Computed values

ScCuO2 (P6_3/mmc), same cell size and shape as CuGaO2 / DFT-PBE / lowest optical phonon at the zone centre (negative if imaginary) 32.37 cm⁻¹
PtMo2Nb (P4_2/mmc) / DFT-PBEsol / lowest optical phonon at the zone centre (negative if imaginary) 61.84 cm⁻¹
ZnPb2Se2Te (I4/mmm) / PET-MAD-S 1.6 (machine-learned potential) / lowest optical phonon at the zone centre (negative if imaginary) -87.43 cm⁻¹
Mo2WTa (F-43m) / DFT-PBE / lowest optical phonon at the zone centre (negative if imaginary) 181.6 cm⁻¹
IrMoWTa (F-43m) / MACE-MPA-0 (machine-learned potential) / lowest optical phonon at the zone centre (negative if imaginary) 109.2 cm⁻¹
Ni3Si (Pm-3m), -0.8% uniaxial strain along [111] / GFN1-xTB (tight binding) / lowest optical phonon at the zone centre (negative if imaginary) -46.94 cm⁻¹
Sc2C (P-3m1), same cell size and shape as Ta2C / PET-OMAD-S (machine-learned potential) / lowest optical phonon at the zone centre (negative if imaginary) 261.2 cm⁻¹
Mg2CaAs2 (P-3m1) / DFT-PBEsol / lowest optical phonon at the zone centre (negative if imaginary) 110.7 cm⁻¹ / mean lattice thermal conductivity at 300 K 5.814 W/(m K) / lattice thermal conductivity across the c axis at 300 K 6.064 W/(m K) / lattice thermal conductivity along the c axis at 300 K 5.312 W/(m K) / mean lattice thermal conductivity at 300 K with a single isotope of each element 5.879 W/(m K)
ScGaN2 (R-3m) / DFT-PBEsol / lowest optical phonon at the zone centre (negative if imaginary) 134.7 cm⁻¹ / mean lattice thermal conductivity at 300 K 10.38 W/(m K) / lattice thermal conductivity across the c axis at 300 K 11.15 W/(m K) / lattice thermal conductivity along the c axis at 300 K 8.834 W/(m K) / mean lattice thermal conductivity at 300 K with a single isotope of each element 10.43 W/(m K)
ordered Sc0.5In0.5N (R-3m) / DFT (LDA) / lowest optical phonon at the zone centre (negative if imaginary) 136.6 cm⁻¹
ordered Sn0.5Si0.5C (P-6m2) / rev-vdW-DF2 / lowest optical phonon at the zone centre (negative if imaginary) -187.0 cm⁻¹
Au3Mg (P6_3/mmc) / DFT-PBE / lowest optical phonon at the zone centre (negative if imaginary) 52.77 cm⁻¹
CdO (Fm-3m), -1.5% biaxial strain in the (111) plane / SevenNet-0 (machine-learned potential) / lowest optical phonon at the zone centre (negative if imaginary) 244.2 cm⁻¹
L21-AlNi2Ti / DFT (r2SCAN) / lowest optical phonon at the zone centre (negative if imaginary) 114.7 cm⁻¹
NbHfB2 (R-3m), same cell size and shape as HfNbC2 / DFT (r2SCAN) / lowest optical phonon at the zone centre (negative if imaginary) 214.4 cm⁻¹
CuRu3 (P-6m2) / DFT-PBEsol / lowest optical phonon at the zone centre (negative if imaginary) 105.8 cm⁻¹ / resistivity from phonons at 300 K (in the basal plane) 8.503 μΩ cm / resistivity from phonons at 300 K (along c) 13.37 μΩ cm / electron-phonon coupling constant λ 0.359 / electrons' mean free path at 300 K 7.405 nm